Calculated properties

1. intermetallic ScPdAgAl (space group No. 216): DFT (r2SCAN) Sc-3d N(EF) per eV per Sc atom 0.88, Pd-4d N(EF) per eV per Pd atom 0.25, Ag-4d N(EF) per eV per Ag atom 0.092, Al-3p N(EF) per eV per Al atom 0.51
2. intermetallic Ca4NiZn3 (space group No. 25): DFT (r2SCAN) Ca-3d N(EF) per eV per Ca atom 0.59, Ni-3d N(EF) per eV per Ni atom 0.44, Zn-3d N(EF) per eV per Zn atom 0.007
3. intermetallic YHfFe10 (space group No. 47): DFT (r2SCAN) Y-4d N(EF) per eV per Y atom 0.36, Hf-5d N(EF) per eV per Hf atom 0.33, Fe-3d N(EF) per eV per Fe atom 0.43
4. PdAg14Au (space group Amm2): DFT (r2SCAN) Pd-4d N(EF) per eV per Pd atom 0.28, Ag-4d N(EF) per eV per Ag atom 0.044, Au-5d N(EF) per eV per Au atom 0.086